Simulation summary

Q: What does r2SCAN+rVV10 give for In4Mg2Te5 (space group #187)?
A: The density is 5.48 g/cm^3, the cohesion energy is 2.98 eV per atom and the total DOS at the Fermi energy is 0.059 per eV per atom.

Task: estimate the r2SCAN+rVV10 result for RuNaKCl6 (space group #163).
Answer: average QTAIM charge of K 0.87 e, average QTAIM charge of Na 0.88 e, average QTAIM charge of Ru 1.46 e and average QTAIM charge of Cl -0.54 e

Q: What does r2SCAN+rVV10 give for Bi4Au2Sr (space group #65)?
A: The average QTAIM charge of Sr is 1.48 e, the average QTAIM charge of Au is -0.87 e and the average QTAIM charge of Bi is 0.07 e.

Q: What does HSE give for Pd2USi2 (space group #139) (+3.6% (001) biaxial strain, out-of-plane dimension fixed)?
A: The magnetic moment is 0.00 μB/atom.

Q: What does r²SCAN give for Au4Pd7Mg (space group #123) (remark: with spin-orbit coupling)?
A: The E_hull (compound itself excluded from the hull) is 41 meV per atom.

Q: What does r²SCAN give for a-Hf-Zr-Al-O-N (cation ratio Hf:Zr:Al = 47:40:13, N/(N+O) = 0.28) (remark: a learned potential made the glass)?
A: The static dielectric constant is 21.692.

Q: What does GGA-PBEsol give for Hf6BeSb2 (space group P-62m)?
A: The magnetic moment is 0.00 μB/atom.

Task: estimate the r2SCAN+SOC result for a (010) slab of Pt2Y7Se2 (space group #44) (7.5-Å-thick slab).
Answer: calculated band gap 0.00 eV

Q: What does HSE06+SOC give for electrons in Sr3AlAs3 (space group Cmce)?
A: The Seebeck coefficient (1e+18 cm⁻³ doping, 900 K) is -584 μV K⁻¹, the Seebeck coefficient (1e+19 cm⁻³ doping, 900 K) is -388 μV K⁻¹, the Seebeck coefficient (1e+20 cm⁻³ doping, 900 K) is -208 μV K⁻¹ and the Seebeck coefficient (1e+21 cm⁻³ doping, 900 K) is -82 μV K⁻¹.

Q: What does r²SCAN give for Rb2MgSe2O6 (space group #166)?
A: The principal EFG component Vzz at the Rb site is -3.47 ×10²¹ V/m², the rubidium electric field gradient (EFG) asymmetry parameter is 0.00, the absolute value of eQV_zz/h at the rubidium nucleus is 11.2 MHz, the highest-frequency Rb NQR line is 5.59 MHz, the principal EFG component Vzz at the Mg site is -0.176 ×10²¹ V/m² and the magnesium electric field gradient (EFG) asymmetry parameter is 0.00.

Task: estimate the r²SCAN result for Mn2Hf3Si3 (space group #63).
Answer: relative change in magnetic moment per unit volumetric strain, (dM/M)/(dV/V) 1.88 and bulk modulus −V(∂P/∂V) 135 GPa

Q: What does r2SCAN with HSE06 band edges give for a F_Se center in AlAgSeS (space group #9) (defect formation energy minimized over growth conditions)?
A: The E_form at the VBM (q = +1) is 0.34 eV and the E_form at the VBM (q = -1) is 4.21 eV.

Task: estimate the r2SCAN+rVV10 with HSE06 band edges result for a V_Cd center in ordered CdSn0.5Si0.5As2 (space group #82) (Wyckoff 2c, x = 0, y = 0.5, z = 0.25, in the chemical potential limit that most favors the defect) (remark: further charges may be stable).
Answer: E_form at the VBM (q = +2) 2.02 eV, E_form at the VBM (q = +1) 2.33 eV and E_form at the VBM (q = -2) 2.43 eV

Task: estimate the r²SCAN result for Al5Pd2Ba (space group #71).
Answer: K0 73 GPa

Q: What does r²SCAN give for Pb2Cd3STe4 (space group #160) (remark: without LO-TO splitting)?
A: The maximum zone-center phonon frequency (no LO-TO splitting) is 173 1/cm.

Task: estimate the r²SCAN result for RhPdCa2 (space group #225) (keeping the Ca2PdAu lattice).
Answer: mean nearest-neighbour distance 3.082 angstrom and average distance from the Rh site to its 8 nearest neighbors 3.082 angstrom

Task: estimate the r2SCAN+U result for Cr4NiZnO8 (space group #8).
Answer: elastic tensor component C46 8.5 GPa

Q: What does r²SCAN give for the (210) surface of Ba3SrO4 (space group Pm-3m)?
A: The specific surface energy is 0.63 J/m2.

Q: What does r²SCAN give for KTlO2 (space group R-3m) (at 300 K)?
A: The phonon frequency below which 50% of the heat is carried for a grain size of 100 nm is 81 1/cm and the phonon frequency below which 90% of the heat is carried for a grain size of 100 nm is 184 1/cm.

Task: estimate the HSE result for zinc(II) sulfide (space group #186) (+2.4% strain along [11-20], no Poisson relaxation).
Answer: calculated minimum direct energy gap 3.245 eV
Measurements on unstrained ZnS (zincblende, F-43m) find a band gap of 3.8 eV (direct).

Q: What does r2SCAN+rVV10 with HSE06 band edges give for a bcc V (110) contact to monoclinic MgGeO3 (11-1) (remark: this method failed a lab check: a barrier's change between two metals on one substrate)?
A: The ΦBn is 0.24 eV and the ΦBp is 4.34 eV.

Task: estimate the r²SCAN result for Ir3Ca2O8 (space group #12).
Answer: elastic tensor component C44 43.9 GPa, elastic tensor component C55 45.3 GPa, elastic tensor component C66 23.2 GPa, elastic tensor component C15 -5.8 GPa, elastic tensor component C25 -4.7 GPa and elastic tensor component C35 -12.4 GPa

Task: estimate the r2SCAN+rVV10 result for RhPdSe4 (space group #10).
Answer: unscreened Drude ħω_p 3.93 eV, minimum Drude plasma frequency over polarization directions 3.15 eV, lowest plasmon energy 6.10 eV, solar absorptivity of the opaque material 41 %, visible light transmittance of a 10 nm film 20 % and spectral width of the hyperbolic regime 0.00 eV

Q: What does HSE give for a H_i center in SrVO5SeF (space group #61) (remark: further charges may be stable)?
A: The (+/0) level relative to the valence band maximum is 2.28 eV and the (+/0) level's depth below the conduction band minimum is 2.21 eV.

Q: What does r2SCAN+rVV10 give for Fm-3m RbBr(110) on Cc Cu2SiSe3(010)?
A: The interface separation energy is 0.27 J/m2, the shortest interatomic distance across the interface is 2.31 angstrom and the interfacial dipole is -1.01 eV.

Task: estimate the r2SCAN+U result for MoCoBa2O6 (space group #225) (for T = 300 K).
Answer: cubic anharmonic force as a percentage of the harmonic force at classical thermal displacements 16, percentage contribution of four-phonon processes to the scattering of heat-carrying phonons 8 and tunnelling contribution as a percentage of thermal conductivity 6

Q: What does r²SCAN give for InTi4C2 (space group #166)?
A: The orbital-resolved DOS at EF for Ti 3d (eV⁻¹ per Ti atom) is 0.69, the orbital-resolved DOS at EF for In 5s (eV⁻¹ per In atom) is 0.025, the orbital-resolved DOS at EF for In 5p (eV⁻¹ per In atom) is 0.18 and the orbital-resolved DOS at EF for C 2p (eV⁻¹ per C atom) is 0.077.

Task: estimate the r²SCAN result for Sn2CuNiLa (space group #129) (remark: metallic, and in good metals electrons carry most of the heat).
Answer: ratio of bulk modulus to shear modulus 2.60, longitudinal sound velocity 4.23 km s⁻¹, shear sound velocity 2.13 km s⁻¹, mean sound velocity vm 2.39 km s⁻¹, θ_Debye 259 K and minimum phonon thermal conductivity 0.62 W/(m K)

Task: estimate the PET-OMat-S (machine-learned potential) result for Zn5AuPd4 (space group #123).
Answer: lowest zone-center optical phonon frequency (negative if imaginary) 40.55 1/cm

Task: estimate the r2SCAN+rVV10 result for Lu2BaSe4 (space group #62).
Answer: minimum Lu–Se interatomic distance 2.76 angstrom and minimum Ba–Se interatomic distance 3.27 angstrom

Task: estimate the r²SCAN result for SnGa2Rh (space group #63).
Answer: imaginary part of the interband dielectric function at 0.5 eV 29, imaginary part of the interband dielectric function at 0.75 eV 42, imaginary part of the interband dielectric function at 1 eV 45, imaginary part of the interband dielectric function at 1.25 eV 37, imaginary part of the interband dielectric function at 1.5 eV 35 and imaginary part of the interband dielectric function at 2 eV 27

Q: What does r²SCAN give for Ir3EuGe7 (space group #167)?
A: The orbital-resolved DOS at EF for Eu 5d (eV⁻¹ per Eu atom) is 0.081, the orbital-resolved DOS at EF for Eu 4f (eV⁻¹ per Eu atom) is 2.01, the orbital-resolved DOS at EF for Ir 5d (eV⁻¹ per Ir atom) is 0.17, the orbital-resolved DOS at EF for Ge 4s (eV⁻¹ per Ge atom) is 0.021 and the orbital-resolved DOS at EF for Ge 4p (eV⁻¹ per Ge atom) is 0.10.